Simulation summary

monoclinic BiMnTeO₆ [P2₁/c, No. 14] by r2SCAN+U => density of states effective mass for electrons 3.6 m0, Nc at 300 K 1.7e+20 cm⁻³, ΔE to next CB (same spin) 0.02 eV, mh* 5.6 m0, valence band DOS mass 8.0 m0, 300 K effective density of valence-band states NV 5.7e+20 cm⁻³
orthorhombic KMg₄(PO₄)₃ [Pnnm, No. 58] by DFT (r2SCAN) => density of states effective mass for electrons 0.50 m0, Nc at 300 K 8.9e+18 cm⁻³, energy separation to the next conduction band 0.42 eV, mh* 12 m0, valence band DOS mass 9.7 m0, 300 K effective density of valence-band states NV 7.6e+20 cm⁻³
orthorhombic RbHo₂Cu₃S₅ [Cmcm, No. 63] by DFT (r2SCAN) => density of states effective mass for electrons 0.91 m0, Nc at 300 K 2.2e+19 cm⁻³, energy separation to the next conduction band 0.00 eV, mh* 1.3 m0, valence band DOS mass 1.5 m0, 300 K effective density of valence-band states NV 4.7e+19 cm⁻³
trigonal BaNdNpO₆ [P3̄1c, No. 163] by DFT (r2SCAN) => density of states effective mass for electrons 40 m0, Nc at 300 K 6.4e+21 cm⁻³, energy separation to the next conduction band 0.00 eV, mh* 4.7 m0, valence band DOS mass 8.7 m0, 300 K effective density of valence-band states NV 6.4e+20 cm⁻³
rhombohedral Ag₃BiS₃ [R3c, No. 161] by DFT (r2SCAN) => density of states effective mass for electrons 1.3 m0, Nc at 300 K 3.5e+19 cm⁻³, energy separation to the next conduction band 0.32 eV, mh* 0.52 m0, valence band DOS mass 0.52 m0, 300 K effective density of valence-band states NV 9.5e+18 cm⁻³
K2BaZn2O4 [C2/m] by DFT (r2SCAN) => density of states effective mass for electrons 0.44 m0, Nc at 300 K 7.3e+18 cm⁻³, energy separation to the next conduction band 2.37 eV, mh* 3.7 m0, valence band DOS mass 6.8 m0, 300 K effective density of valence-band states NV 4.5e+20 cm⁻³
hexagonal Yb₄Mg₃H₁₄ [P6̄2m, No. 189] by DFT (r2SCAN) => density of states effective mass for electrons 3.0 m0, Nc at 300 K 1.3e+20 cm⁻³, energy separation to the next conduction band 0.00 eV, energy offset between the first and second valence bands 0.00 eV
orthorhombic C₁₂H₈Cl₂CoN₄ [Fdd2, No. 43] by r2SCAN+rVV10 => density of states effective mass for electrons 14 m0, Nc at 300 K 1.2e+21 cm⁻³, ΔE to next CB (same spin) 0.00 eV, separation between the spin-up and spin-down conduction band minima 0.20 eV, mh* 28 m0, valence band DOS mass 10 m0
monoclinic La₂BiH₃ [C2/m, No. 12] by DFT (r2SCAN) => density of states effective mass for electrons 1.0 m0, Nc at 300 K 2.7e+19 cm⁻³, energy separation to the next conduction band 0.48 eV, mh* 0.58 m0, valence band DOS mass 0.92 m0, 300 K effective density of valence-band states NV 2.2e+19 cm⁻³
tetragonal Bi₂ZnTiO₆ (bismuth zinc titanate) [P4mm, No. 99] by r2SCAN+rVV10 => density of states effective mass for electrons 0.42 m0, Nc at 300 K 6.8e+18 cm⁻³, energy separation to the next conduction band 0.17 eV, mh* 1.2 m0, valence band DOS mass 2.4 m0, 300 K effective density of valence-band states NV 9.2e+19 cm⁻³
monoclinic Rb₃CeU₂S₆ [C2/m, No. 12] by r2SCAN+rVV10 => density of states effective mass for electrons 0.64 m0, Nc at 300 K 1.3e+19 cm⁻³, ΔE to next CB (same spin) 0.36 eV, separation between the spin-up and spin-down conduction band minima 0.37 eV, mh* 2.7 m0, valence band DOS mass 5.6 m0
Rb2KNpCl8 [P2/m] by r2SCAN+rVV10 => density of states effective mass for electrons 17 m0, Nc at 300 K 1.7e+21 cm⁻³, ΔE to next CB (same spin) 1.27 eV, valence band DOS mass 20 m0, 300 K effective density of valence-band states NV 2.3e+21 cm⁻³, VB1–VB2 splitting in the spin channel of the VBM 0.02 eV
monoclinic GdBiO₄ [P2₁/c, No. 14] by DFT (r2SCAN) => density of states effective mass for electrons 0.44 m0, Nc at 300 K 7.4e+18 cm⁻³, ΔE to next CB (same spin) 1.26 eV, mh* 5.4 m0, valence band DOS mass 7.9 m0, 300 K effective density of valence-band states NV 5.5e+20 cm⁻³
cubic Tl₂AgIrCl₆ [Fm3̄m, No. 225] by r2SCAN+rVV10 => density of states effective mass for electrons 0.85 m0, Nc at 300 K 1.9e+19 cm⁻³, energy separation to the next conduction band 1.99 eV, mh* 3.7 m0, valence band DOS mass 17 m0, 300 K effective density of valence-band states NV 1.7e+21 cm⁻³
tetragonal Rb₂CuAuF₆ [I4/mmm, No. 139] by DFT (r2SCAN) => density of states effective mass for electrons 4.0 m0, Nc at 300 K 2e+20 cm⁻³, ΔE to next CB (same spin) 0.33 eV, mh* 1.1 m0, valence band DOS mass 1.1 m0, 300 K effective density of valence-band states NV 2.9e+19 cm⁻³
triclinic C₇H₁₄ClNS₂Sn [P1̄, No. 2] by r2SCAN+rVV10 => density of states effective mass for electrons 6.8 m0, Nc at 300 K 4.5e+20 cm⁻³, energy separation to the next conduction band 0.04 eV, mh* 18 m0, valence band DOS mass 11 m0, 300 K effective density of valence-band states NV 9.6e+20 cm⁻³